Calculated properties

Formula & Space group & Theory & Result \\
\hline
HfSn2O6 & P-31m & vdW-DF3-opt1 & cell volume 109.4 Å³; number of formula units Z 1 \\
MgIn2O4 & Imma & r2SCAN & volume of the unit cell (Z = 4) 350.3 Å³; volume per atom 12.51 Å³ \\
Al2PSb & No. 160 & PET-OMat-S (machine-learned potential) & cell volume (hexagonal axes) 303.2 Å³; number of formula units Z 3 \\
Cu3PtY2La2 & No. 25 & r2SCAN+rVV10 & unit cell volume 185.0 Å³; number of atoms in the cell 8 \\
V11Ir & Immm & r2SCAN & cell volume 317.2 Å³; number of atoms in the cell 24; volume per atom 13.22 Å³ \\
ZnBa & No. 221 & r2SCAN & volume of the unit cell (Z = 1) 67.90 Å³ \\
In4S3 & No. 58 & r2SCAN+D4 & unit cell volume 715.7 Å³; number of formula units Z 4 \\
Zn2Hg2CdTe5 & No. 160 & PBEsol & unit cell volume (hexagonal axes) 952.5 Å³; number of formula units Z 3 \\
Ge2SiO6 & No. 136 & r2SCAN & unit cell volume (Z = 2) 158.0 Å³ \\
LuAuGe & P63mc & PET-OMAD-S (machine-learned potential) & unit-cell volume 116.9 Å³; number of formula units Z 2; volume per atom 19.49 Å³ \\
Sb & No. 123 & LDA & unit cell volume (1 atom) 28.79 Å³; volume per atom 28.79 Å³ \\
CoAl2 & No. 123 & PET-OMat-S (machine-learned potential) & cell volume (3 atoms) 44.80 Å³ \\